Computed values

The (100) facet of Sr2CaMoO6 (space group Pmmn) (terminated by half a layer of O, with O, Sr2CaMoO2, O and 2 O beneath, from the bulk band edges) was studied in DFT (r2SCAN), where its conduction band minimum below the vacuum level equals 3.49 eV.
Within optB88-vdW, the (11-20) facet of YAgSe2 (space group P-3m1) (film thickness 16.1 Å) is found to have a conduction band minimum below the vacuum level of 3.90 eV.
The (010) surface of Rb2Se3 (space group Cmc21) (ending in Se over 2 Se, from the bulk band edges) was studied in r²SCAN+rVV10, where its conduction band minimum below the vacuum level equals 3.88 eV.
The (11-1) surface of Cu2ZnSiTe3S (space group Cm) (ending in half a plane of Zn over Te, from the bulk band edges) was studied in hybrid DFT (HSE06), where its conduction band minimum below the vacuum level equals 3.60 eV.